| crystal | symmetry | method | remark | result |
|---|---|---|---|---|
| Ga$_{4}$TeSe$_{3}$ | No. 156 | PET-OMAD-S+D3(BJ) (machine-learned potential) | - | unit cell volume (16 atoms) 386.6 Å³ |
| Rb$_{2}$ZrBr$_{6}$ | No. 225 | r2SCAN meta-GGA | - | volume of the conventional unit cell (36 atoms) 1249 Å³ |
| WSiO4 | I41md | HSE06 hybrid DFT | - | volume of the unit cell (24 atoms) 224.3 Å³ |
| potassium aluminate | No. 33 | HSE06 hybrid DFT | - | conventional cell volume 234.3 Å³; number of atoms in the cell 16 |
| TaNb$_{3}$ | No. 123 | PET-OMat-S (machine-learned potential) | - | cell volume (4 atoms) 73.13 Å³ |
| K$_{4}$HClBr$_{2}$ | No. 10 | DFT-LDA | - | cell volume 228.1 Å³; number of formula units Z 1 |
| barium nickel fluoride | No. 36 | DFT (PBE) | - | volume of the conventional unit cell 364.1 Å³; number of atoms in the cell 24 |
| Pd$_{2}$InSb | No. 123 | DFT (PBE) | - | cell volume V 76.03 Å³; number of formula units Z 1 |
| Pt2Pd2Cd | Immm | DFT (PBEsol) | doubtful: it relaxed to a cell whose proportions differ from the given one's by over 8% | unit cell volume 154.4 Å³; number of formula units Z 2; volume per atom 15.44 Å³ |
| Cs$_{3}$LiCo$_{2}$Br$_{8}$ | No. 164 | r2SCAN+U+rVV10 | - | unit cell volume (14 atoms) 479.1 Å³ |
| KVS$_{3}$ | No. 11 | r2SCAN+rVV10 | - | conventional cell volume (Z = 2) 239.7 Å³ |
| Sc$_{5}$Ag$_{4}$Zn | No. 123 | r2SCAN meta-GGA | - | unit cell volume (10 atoms) 196.3 Å³; volume per atom 19.63 Å³ |
| rutile-type calcium bromide | No. 136 | MACE-MPA-0 (machine-learned potential) | - | unit-cell volume (6 atoms) 207.9 Å³ |
| Mo5B3 | I4/mcm | r2SCAN meta-GGA | - | conventional cell volume 375.7 Å³; number of formula units Z 4 |
| Co$_{4}$Ga$_{3}$Ge | No. 166 | HSE06 hybrid DFT | doubtful | volume of the conventional unit cell (hexagonal axes, Z = 3) 283.6 Å³ |
| SrMnIrO$_{6}$ | No. 149 | r2SCAN+U | - | volume of the conventional unit cell (9 atoms) 119.9 Å³ |